## Al1 Ce2 O6 Ru1 [P4/mmm, #123]
DFT-PBEsol results
volume of the unit cell (Z = 1): 111.2 Å³

## Hf1 N8 Zr5 [R-3m, #166]
PET-MAD-S 1.6 (machine-learned potential) results
unit cell volume (hexagonal axes, 42 atoms): 565.3 Å³

## Co2 Ge1 Ni2 Si7 [Fmm2, #42]
DFT-PBE results
conventional cell volume (48 atoms): 640.2 Å³

## SrAg2GaZn [Imm2]
hybrid DFT (HSE06) results
volume of the unit cell (Z = 2): 226.4 Å³

## As1 Br6 Mg1 Rb1 [P312, #149]
PET-OMat-S (machine-learned potential) results
unit cell volume (9 atoms): 329.3 Å³

## Nb1 Se2 Te2 Tl1 [P-6m2, #187]
r2SCAN+D3(BJ) results
volume of the unit cell: 154.4 Å³
number of atoms in the cell: 6

## Co1 Cu6 [C2/m, #12]
MACE-MPA-0 (machine-learned potential) results
cell volume: 166.0 Å³
number of atoms in the cell: 14

## RuZrMo4N6 [P3m1]
SevenNet-0 (machine-learned potential) results
unit cell volume (12 atoms): 126.6 Å³